A neutral Ge vacancy (site 1 of 3) in Ge5Si2 (space group Imma) (28-atom cell, Si-rich) was studied in DFT (PBEsol) (remark: doubtful: a label or description may not fit the structure that was computed), where its formation energy equals 2.23 eV.
Within r2SCAN meta-GGA, BaPd5 (space group P6/mmm) is found to have an electronic DOS at the Fermi energy of 0.91 per eV per atom.
Within r2SCAN meta-GGA, Ca5Si2O8(CO3) (space group P21/c) is found to have an EFG V<sub>zz</sub> (C) of 3.00 ×10²¹ V/m² and a η<sub>Q</sub>(C) of 0.20.
MgY<sub>2</sub>Te<sub>4</sub> (space group No. 166) (at the lattice parameters of MgBi<sub>2</sub>Te<sub>4</sub>) was studied in BEEF-vdW, where its min. optical phonon freq. at Γ (imag. as negative) equals 28.12 1/cm.
Within MS2, K<sub>2</sub>ZnSn<sub>2</sub>Se<sub>6</sub> (space group No. 130) is found to have a formation energy from the elements of -0.76 eV/atom.
Within DFT (PBEsol), Pt<sub>4</sub>Si<sub>3</sub>Ge (space group No. 6) (uniaxial [001] strain of -3%) is found to have a cell volume per atom of 15.1 Å^3/atom.
IrCo<sub>2</sub>PdSi<sub>4</sub> (space group No. 47) was studied in DFT (PBEsol), where its electronic density of states near the Fermi level (within about 0.2 eV) equals 0.529 states/eV per atom.
a RuAl(110) coating on NaCl(001) was studied in r2SCAN+rVV10 with HSE06 band edges, where its Schottky barrier height for electrons equals 2.68 eV.
Within r2SCAN meta-GGA, Y<sub>2</sub>ZnIn<sub>3</sub> (space group No. 69) is found to have a mean atoms-in-molecules (AIM) charge on Y of 1.47 e, a mean atoms-in-molecules (AIM) charge on Zn of -0.51 e and a mean atoms-in-molecules (AIM) charge on In of -0.81 e.
Within r2SCAN meta-GGA, Sc4PdGa3 (space group Pmm2) is found to have a nearest-neighbour spacing d(Ga–Ga) of 2.65 angstrom, a shortest Pd–Ga distance of 2.70 angstrom, a shortest Sc–Pd distance of 2.78 angstrom and a shortest Sc–Ga distance of 2.79 angstrom.
ScZr3N (space group Pm-3m) was studied in MACE-MPA-0 (machine-learned potential), where its min. optical phonon freq. at Γ (imag. as negative) equals 133.4 1/cm.
Within r2SCAN with HSE06 band edges, the Mg<sub>Cu</sub> defect in La<sub>2</sub>Cu<sub>2</sub>O<sub>2</sub>TeS (space group No. 99) (remark: further charges may be stable) is found to have a transition level (+1/-1) above E<sub>v</sub> of 1.91 eV and a transition level (+1/-1) below E<sub>c</sub> of 0.39 eV.
Ba<sub>2</sub>In<sub>7</sub>Sn (space group No. 115) was studied in r2SCAN meta-GGA, where its product of resistivity and electron mean free path along the least favourable axis equals 108 ×10⁻¹⁶ Ω m².
BaTeS2 (space group Imm2) was studied in r2SCAN+rVV10, where its E above hull equals 62 meV/atom, its cohesion energy equals 3.95 eV/atom, its D<sub>calc</sub> equals 4.49 g cm⁻³ and its formation energy with SOC equals -1.229 eV/atom.
Within r2SCAN+SOC, electrons in BiInTe3 (space group P21/m) (remark: The undoped crystal's own electrons and holes change the coefficient by 10 μV/K or more up to 10¹⁸ per cm³ at 300 K, up to 10¹⁹ at 600 K and up to 10²⁰ at 900 K, and the second set's often at heavier doping and lower temperature too. Those values hang on the gap, and on giving electrons and holes the same relaxation time. r2SCAN usually makes a gap too narrow. HSE06 gives these bands a gap of 0.24 eV) is found to have a maximum PF/τ at 300 K of 4.1 ×10¹⁰ W/(m K² s), a maximum PF/τ at 600 K of 7.7 ×10¹⁰ W/(m K² s) and a maximum PF/τ at 900 K of 9.5 ×10¹⁰ W/(m K² s).
BeGeP2 (space group I-42d) was studied in HSE06+D3, where its computed direct band gap equals 1.81 eV, its computed SOC-corrected band gap equals 1.48 eV, its D<sub>calc</sub> equals 3.56 g cm⁻³ and its formation energy ΔE<sub>cp</sub> relative to the most competing phases equals -38 meV/atom.
Within r2SCAN+rVV10 with HSE06 band edges, Cl on S's site in Mg2TeS (space group P3m1) (in the growth that favours it most) (remark: further charges may be stable) is found to have a formation energy (E<sub>F</sub> = E<sub>g</sub>/2) of 0.09 eV.
Within r2SCAN+rVV10 with independent particles and HSE06's gap, where absorption reaches 1 per μm, Li<sub>2</sub>Mg<sub>4</sub>InGa<sub>3</sub>Al<sub>2</sub>Te<sub>10</sub> (space group No. 3) (gap: HSE06, wavelength: 589, thickness: 500) (remark: 0.53 eV above the gap) is found to have a photon energy at which the absorption coefficient reaches 1 μm⁻¹ of 1.25 eV.
Within r2SCAN+rVV10, R-3m RbDyO<sub>2</sub>(10-14)/P4<sub>2</sub>/mnm GeO<sub>2</sub>(110) is found to have a W<sub>sep</sub> of 1.23 J m⁻², a minimum interfacial distance of 1.76 angstrom and an interface dipole of -3.50 eV.
Within r2SCAN meta-GGA, Ni<sub>2</sub>Ge (space group No. 11) is found to have a number of 3d electrons per nickel atom in filled states of 8.9, a centre of gravity of the occupied Ni 3d states with respect to the Fermi energy of -2.11 eV, a number of 4s electrons per germanium atom in filled states of 1.5, a centre of gravity of the occupied Ge 4s states with respect to the Fermi energy of -9.69 eV, a number of 4p electrons per germanium atom in filled states of 3.1 and a centre of gravity of the occupied Ge 4p states with respect to the Fermi energy of -4.45 eV.
Within r2SCAN with HSE06 band edges, the Li<sub>i</sub> defect in LiTbSe<sub>2</sub> (space group No. 166) (under the most favorable growth conditions for the defect) is found to have a formation energy (E<sub>F</sub> = E<sub>g</sub>/2) of -0.40 eV.
Rb<sub>2</sub>NaUS<sub>4</sub> (space group No. 10) was studied in r2SCAN+rVV10, where its E above hull equals 16 meV/atom, its cohesion energy equals 4.22 eV/atom, its D<sub>calc</sub> equals 4.25 g cm⁻³ and its formation energy with SOC equals -1.591 eV/atom.
Within DFT (PBEsol), CsLaSTe (space group No. 160) is found to have a formation energy from the elements of -1.66 eV/atom.
V14Cr (space group P42/mnm) was studied in r2SCAN meta-GGA, where its mean atoms-in-molecules (AIM) charge on V equals 0.07 e and its mean atoms-in-molecules (AIM) charge on Cr equals -0.97 e.